Simulation summary

Formula  Symmetry  Functional  Remark  Magnetic moment [μB/formula unit]
Lu2PdC3  P4/nmm  r2SCAN  -  0.00
SbAsSe3  C2  r2SCAN+rVV10  -  0.00
Mn₂O₃  No. 43  r2SCAN+U  -  8.0
Na₂PbF₄  No. 227  r2SCAN  -  0.00
GdAg₂In  No. 225  HISS  other calculations of this phase find no net moment  7.15
CdNi₃O₄  No. 221  HSE06  another spin order may be lower  6.00
Ru₂Cu₂Co  No. 71  LDA  another spin order may be lower  0.95
La2MnC6Sb  R3m  r2SCAN+rVV10  -  0.00
Mn₅FeIr₃  No. 63  r2SCAN  -  0.00
NaGe  No. 63  r2SCAN  -  0.00
V₆O₁₃  No. 12  AM05  in its own antiferromagnetic order  0.00
columbite-type NiNb₂O₆  -  r2SCAN+U  the magnetic order is undecided  2.00
pyrochlore Cd₂Nb₂O₇  -  r2SCAN  -  0.00
RbLiO₂  No. 12  r2SCANh  -  0.00
CsNi₅Ge₃  No. 123  r2SCAN+rVV10  -  0.00
CoCu₆Al  No. 123  PBEsol  -  0.00
Ti₃MoRe₂  No. 65  r2SCAN  -  0.00
Ba₃Sm₄O₉  No. 12  r2SCANh  4f moments left out  0.00
Mo₂Fe₂SiAs  No. 26  r2SCAN  -  0.00
Ni₄Al₃Si₅  No. 160  OFR2  -  0.00
Ir₂Te₅  No. 2  r2SCAN+rVV10  -  0.00
Li₂MnF₆  No. 164  PBE+U  -  3.00
VMoO₅  No. 85  r2SCAN+U+rVV10  -  0.00
Mg₂MnPd₆  No. 136  r2SCAN  -  4.52
Co2IrNi  P4/mmm  PBEsol+SOC  another spin order may be lower  4.01
SrPb₆Cu₂Se₂S₆  No. 1  r2SCAN  -  0.00
MoAlCu4  C2  PBEsol  -  0.22
MnRh₄Zn₃  No. 47  r2SCAN  -  4.02
LaFeP₂  No. 129  r2SCAN  -  0.00
FeAlCrO₄  No. 91  r2SCAN  -  0.00
UNi4Al  Cmmm  r2SCAN  -  0.00
ErZnGe  No. 194  r2SCAN  4f moments left out  0.00